{"formula": "AlBNAs", "sg": "No. 160", "xc": "DFT-r2SCAN", "m_e* [m_0]": 0.35}
{"formula": "GaAl2P3", "sg": "No. 119", "xc": "r²SCAN+D3(BJ)", "remark": "doubtful", "m_e* [m_0]": 0.33}
{"formula": "CaZn2P2", "sg": "No. 164", "xc": "DFT-PBEsol", "m_e* [m_0]": 0.32}
{"formula": "RbAgTe", "sg": "I41md", "xc": "r²SCAN+rVV10", "m_e* [m_0]": 0.13}
{"formula": "SrAl2ZrO6", "sg": "R32", "xc": "DFT-PBE", "m_e* [m_0]": 1.82}
{"formula": "Sr3TeO6", "sg": "R-3", "xc": "DFT-PBE", "m_e* [m_0]": 0.47}
{"formula": "ZrGeSi4N8", "sg": "No. 216", "xc": "revPBE", "m_e* [m_0]": 0.31}
{"formula": "Cd3HgS4", "sg": "P-4m2", "xc": "r²SCAN+D3(BJ)", "m_e* [m_0]": 0.12}